Computed values

With r2SCAN meta-GGA, we obtain for Si2O3 (space group R-3c) a cell volume V (hexagonal axes) of 457.8 Å³ and a number of atoms in the cell of 30. Calculations on TlRhSe2 (space group R-3m, rhombohedral) with r2SCAN meta-GGA yield a unit cell volume (hexagonal axes) of 274.2 Å³, a number of atoms in the cell of 12 and a volume per atom of 22.85 Å³. With DFT (PBE), we obtain for Sr2AgO4 (space group I4/mmm, tetragonal) a cell volume of 209.3 Å³ and a number of formula units Z of 2. With PET-OMat-S+D3(BJ) (machine-learned potential), we obtain for CsKHgSe2 (space group I-4m2, tetragonal) a unit cell volume of 336.5 Å³ and a number of formula units Z of 2.